r²SCAN+rVV10 run on bilayer with MoS2 on top of Bi2Te2Se finished: binding energy = 15.5 meV/Å², spacing = 3.49 Å, interface dipole = 0.0743 eV
r²SCAN+rVV10 run on bilayer with W0.5Mo0.5Se2 on top of PtSeTe finished: binding energy = 15.9 meV/Å², spacing = 3.67 Å, interface dipole = 0.0762 eV
r²SCAN+rVV10 run on bilayer with WSSe on top of CdPSe3 finished: binding energy = 15.1 meV/Å², spacing = 3.55 Å, interface dipole = 0.00592 eV
r²SCAN+rVV10 run on bilayer with MoSeS on top of PtSTe finished: binding energy = 16.42 meV/Å², spacing = 3.59 Å, interface dipole = 0.197 eV
r²SCAN+rVV10 run on bilayer with ZrSSe on top of PtSeS finished: binding energy = 14.38 meV/Å², spacing = 3.339 Å, interface dipole = -0.01 eV
r²SCAN+rVV10 run on Bi2Te3 on phosphorene finished: binding energy = 16.66 meV/Å², spacing = 3.479 Å, interface dipole = -0.046 eV
r²SCAN+rVV10 run on bilayer with PtSeTe on top of W0.75Mo0.25Te2 finished: binding energy = 15.74 meV/Å², spacing = 3.848 Å, interface dipole = 0.086 eV
r²SCAN+rVV10 run on bilayer with Bi2Te3 on top of TiNBr (remark: unreliable, as it has next to no gap) finished: binding energy = 11.5 meV/Å², spacing = 3.58 Å, interface dipole = -0.0844 eV
r²SCAN+rVV10 run on MoSeTe on WTe2 finished: binding energy = 17.26 meV/Å², spacing = 3.922 Å, interface dipole = -0.016 eV